Simulation summary

## Ba2CdBiAs (space group Cmc21)
GGA-PBEsol results
polycrystalline shear wave velocity: 1.730 km/s
Debye temperature from elastic constants: 175.6 K

## CsRbK₂Au₂Bi₂ (space group Pm)
GGA-PBEsol results
polycrystalline shear wave velocity: 0.949 km/s
Debye temperature from elastic constants: 94.52 K

## ordered HfSi₀.₇₅Ge₀.₂₅ (space group Pm)
PET-MAD-S 1.6 (machine-learned potential) results
polycrystalline shear wave velocity: 2.783 km/s
Debye temperature from elastic constants: 356.4 K

## Sc₅FeS₆ (space group P3̄1m)
GGA-PBEsol results
remark: not the ground state
polycrystalline shear wave velocity: 3.906 km/s
Debye temperature from elastic constants: 505.3 K

## Mn₄Co₈PbSb₃ (space group Pm3̄m)
SevenNet-0 (machine-learned potential) results
polycrystalline shear wave velocity: 1.471 km/s
Debye temperature from elastic constants: 208.5 K

## Ga₄AlP₂Bi₂Sb (space group Cm)
PET-MAD-S 1.6 (machine-learned potential) results
polycrystalline shear wave velocity: 2.421 km/s
Debye temperature from elastic constants: 269.3 K

## HfAl2F8 (space group C2/m)
GGA-PBEsol results
polycrystalline shear wave velocity: 2.403 km/s
Debye temperature from elastic constants: 334.5 K

## Sc₄FeRu₃In₄ (space group Imm2)
PET-OMat-S (machine-learned potential) results
polycrystalline shear wave velocity: 2.555 km/s
Debye temperature from elastic constants: 322.1 K